compound & symmetry & functional & result \\
\hline
intermetallic MgMnRhCu & I-4m2, tetragonal & DFT (r2SCAN) & imaginary part of the interband dielectric function at 0.5 eV 62; imaginary part of the interband dielectric function at 0.75 eV 51; imaginary part of the interband dielectric function at 1 eV 57; imaginary part of the interband dielectric function at 1.25 eV 41; imaginary part of the interband dielectric function at 1.5 eV 32; imaginary part of the interband dielectric function at 2 eV 21 \\
ZrNiP & P63/mmc & DFT (r2SCAN) & imaginary part of the interband dielectric function at 3 eV 13; imaginary part of the interband dielectric function at 5 eV 12 \\
Ti5PtSb3 & P63/mcm & DFT (r2SCAN) & imaginary part of the interband dielectric function at 0.5 eV 59; imaginary part of the interband dielectric function at 0.75 eV 49; imaginary part of the interband dielectric function at 1 eV 41; imaginary part of the interband dielectric function at 1.25 eV 30; imaginary part of the interband dielectric function at 1.5 eV 31; imaginary part of the interband dielectric function at 2 eV 17 \\
intermetallic RhPd$_{2}$PtSn$_{2}$ & Pmc2$_{1}$, orthorhombic & DFT (r2SCAN) & imaginary part of the interband dielectric function at 0.5 eV 54; imaginary part of the interband dielectric function at 0.75 eV 59; imaginary part of the interband dielectric function at 1 eV 55; imaginary part of the interband dielectric function at 1.25 eV 37; imaginary part of the interband dielectric function at 1.5 eV 31; imaginary part of the interband dielectric function at 2 eV 19 \\
intermetallic Zr$_{3}$Ni$_{3}$Ga$_{8}$ & C2/m, monoclinic & DFT (r2SCAN) & imaginary part of the interband dielectric function at 0.5 eV 57; imaginary part of the interband dielectric function at 0.75 eV 43; imaginary part of the interband dielectric function at 1 eV 40; imaginary part of the interband dielectric function at 1.25 eV 33; imaginary part of the interband dielectric function at 1.5 eV 26; imaginary part of the interband dielectric function at 2 eV 24 \\
Ni5Se8 & F-43m & DFT (r2SCAN) & imaginary part of the interband dielectric function at 3 eV 8.7; imaginary part of the interband dielectric function at 5 eV 4.4 \\
ScMgIrZn & F-43m & DFT (r2SCAN) & imaginary part of the interband dielectric function at 0.5 eV 39; imaginary part of the interband dielectric function at 0.75 eV 37; imaginary part of the interband dielectric function at 1 eV 19; imaginary part of the interband dielectric function at 1.25 eV 23; imaginary part of the interband dielectric function at 1.5 eV 13; imaginary part of the interband dielectric function at 2 eV 8.2 \\
intermetallic LaCuZn$_{3}$ & P6$_{3}$/mmc, hexagonal & DFT (r2SCAN) & imaginary part of the interband dielectric function at 3 eV 8.5; imaginary part of the interband dielectric function at 5 eV 6.9 \\
Ta5Al2Sn & Fmmm & DFT (r2SCAN) & imaginary part of the interband dielectric function at 3 eV 18; imaginary part of the interband dielectric function at 5 eV 10 \\
Ag5Au6Zn & Cmmm & DFT (r2SCAN) & imaginary part of the interband dielectric function at 0.5 eV 45; imaginary part of the interband dielectric function at 0.75 eV 14; imaginary part of the interband dielectric function at 1 eV 10; imaginary part of the interband dielectric function at 1.25 eV 8.8; imaginary part of the interband dielectric function at 1.5 eV 4.9; imaginary part of the interband dielectric function at 2 eV 2.2 \\
intermetallic ZrRhPdGa & F-43m, cubic & DFT (r2SCAN) & imaginary part of the interband dielectric function at 3 eV 20; imaginary part of the interband dielectric function at 5 eV 13 \\
tantalum gold carbide Ta$_{4}$AuC$_{3}$ & P6$_{3}$/mmc, hexagonal & DFT (r2SCAN) & imaginary part of the interband dielectric function at 0.5 eV 59; imaginary part of the interband dielectric function at 0.75 eV 45; imaginary part of the interband dielectric function at 1 eV 33; imaginary part of the interband dielectric function at 1.25 eV 39; imaginary part of the interband dielectric function at 1.5 eV 35; imaginary part of the interband dielectric function at 2 eV 22 \\
intermetallic SrAg$_{7}$Al$_{5}$ & Imm2, orthorhombic & DFT (r2SCAN) & imaginary part of the interband dielectric function at 0.5 eV 121; imaginary part of the interband dielectric function at 0.75 eV 68; imaginary part of the interband dielectric function at 1 eV 50; imaginary part of the interband dielectric function at 1.25 eV 39; imaginary part of the interband dielectric function at 1.5 eV 29; imaginary part of the interband dielectric function at 2 eV 20 \\
La3Pt7Au2 & R-3m & DFT (r2SCAN) & imaginary part of the interband dielectric function at 3 eV 14; imaginary part of the interband dielectric function at 5 eV 8.4 \\
MgPd4Sb & C2/m & DFT (r2SCAN) & imaginary part of the interband dielectric function at 0.5 eV 67; imaginary part of the interband dielectric function at 0.75 eV 38; imaginary part of the interband dielectric function at 1 eV 28; imaginary part of the interband dielectric function at 1.25 eV 17; imaginary part of the interband dielectric function at 1.5 eV 14; imaginary part of the interband dielectric function at 2 eV 12 \\
intermetallic La$_{2}$ScAu$_{3}$Al$_{4}$ & P-4m2, tetragonal & DFT (r2SCAN) & imaginary part of the interband dielectric function at 0.5 eV 57; imaginary part of the interband dielectric function at 0.75 eV 32; imaginary part of the interband dielectric function at 1 eV 31; imaginary part of the interband dielectric function at 1.25 eV 32; imaginary part of the interband dielectric function at 1.5 eV 22; imaginary part of the interband dielectric function at 2 eV 16 \\
intermetallic DyPdPb & P-62m, hexagonal & DFT (r2SCAN) & imaginary part of the interband dielectric function at 0.5 eV 19; imaginary part of the interband dielectric function at 0.75 eV 24; imaginary part of the interband dielectric function at 1 eV 45; imaginary part of the interband dielectric function at 1.25 eV 30; imaginary part of the interband dielectric function at 1.5 eV 24; imaginary part of the interband dielectric function at 2 eV 21 \\
intermetallic WGaAl$_{4}$ & P6$_{3}$22, hexagonal & DFT (r2SCAN) & imaginary part of the interband dielectric function at 0.5 eV 15; imaginary part of the interband dielectric function at 0.75 eV 17; imaginary part of the interband dielectric function at 1 eV 24; imaginary part of the interband dielectric function at 1.25 eV 21; imaginary part of the interband dielectric function at 1.5 eV 31; imaginary part of the interband dielectric function at 2 eV 29 \\
intermetallic La$_{5}$YAg$_{6}$ & Cmmm, orthorhombic & DFT (r2SCAN) & imaginary part of the interband dielectric function at 0.5 eV 49; imaginary part of the interband dielectric function at 0.75 eV 34; imaginary part of the interband dielectric function at 1 eV 24; imaginary part of the interband dielectric function at 1.25 eV 18; imaginary part of the interband dielectric function at 1.5 eV 14; imaginary part of the interband dielectric function at 2 eV 9.7 \\
Sc3Rh3Ge2As & P-62m & DFT (r2SCAN) & imaginary part of the interband dielectric function at 0.5 eV 30; imaginary part of the interband dielectric function at 0.75 eV 24; imaginary part of the interband dielectric function at 1 eV 21; imaginary part of the interband dielectric function at 1.25 eV 19; imaginary part of the interband dielectric function at 1.5 eV 21; imaginary part of the interband dielectric function at 2 eV 14 \\
TaNbVRh & P4mm & DFT (r2SCAN) & imaginary part of the interband dielectric function at 0.5 eV 75; imaginary part of the interband dielectric function at 0.75 eV 70; imaginary part of the interband dielectric function at 1 eV 57; imaginary part of the interband dielectric function at 1.25 eV 51; imaginary part of the interband dielectric function at 1.5 eV 39; imaginary part of the interband dielectric function at 2 eV 30 \\
IrPd5Zn6 & Cmmm & DFT (r2SCAN) & imaginary part of the interband dielectric function at 0.5 eV 57; imaginary part of the interband dielectric function at 0.75 eV 35; imaginary part of the interband dielectric function at 1 eV 20; imaginary part of the interband dielectric function at 1.25 eV 17; imaginary part of the interband dielectric function at 1.5 eV 15; imaginary part of the interband dielectric function at 2 eV 14 \\
BaMg2PtGa & I4mm & DFT (r2SCAN) & imaginary part of the interband dielectric function at 0.5 eV 68; imaginary part of the interband dielectric function at 0.75 eV 46; imaginary part of the interband dielectric function at 1 eV 28; imaginary part of the interband dielectric function at 1.25 eV 25; imaginary part of the interband dielectric function at 1.5 eV 22; imaginary part of the interband dielectric function at 2 eV 11 \\
DyCu4Au & F-43m & DFT (r2SCAN) & imaginary part of the interband dielectric function at 0.5 eV 165; imaginary part of the interband dielectric function at 0.75 eV 54; imaginary part of the interband dielectric function at 1 eV 22; imaginary part of the interband dielectric function at 1.25 eV 7.5; imaginary part of the interband dielectric function at 1.5 eV 6.8; imaginary part of the interband dielectric function at 2 eV 12 \\